Computed values

Within PBEsol+SOC, BaCoF₆ [R-3m] (remark: other calculations of this phase find no net moment) is found to have a total magnetic moment per formula unit of 1.00 μB.
RuIr3Te8 [P-3m1] was studied in DFT-r2SCAN, where its total magnetic moment equals 0.00 μB/formula unit.
Within PBE+U, Cs₃Ni₂F₇ [I4/mmm] is found to have a net magnetic moment per f.u. of 0.00 Bohr magnetons.
Within DFT-r2SCAN, Cr₂VTe₄ [Cm] is found to have a magnetic moment of 9.00 μB per formula unit.
Within DFT-HSE06, NaTlNiF₆ [P-31c] (remark: the magnetic order is undecided) is found to have a net moment per formula unit of 2.00 μB.
Within SCAN, MgZn₂Be₂Te₅ [I-4m2] is found to have a total magnetic moment per formula unit of 0.00 μB.
Sc2Zr3Si3 [P63/mcm] was studied in DFT-r2SCAN, where its total magnetic moment per formula unit equals 0.00 μB.
Within DFT-r2SCAN, Tl₂Ru₂O₇ [Fd-3m] (remark: the magnetic order is undecided) is found to have a total spin moment per formula unit of 0.00 μB.
Cr₃TcO₈ [Cmmm] was studied in DFT-r2SCAN, where its total magnetic moment equals 9.0 μB/formula unit.
Within DFT-r2SCAN, MgCrV₃S₈ [R3m] is found to have a magnetic moment of 7.00 μB/formula unit.
Within DFT-HSE06, HgZnTe₂ [R3m] is found to have a magnetic moment of 0.00 μB/formula unit.
Co₇Al [Fm-3m] was studied in DFT-r2SCAN, where its magnetic moment equals 11.46 μB per formula unit.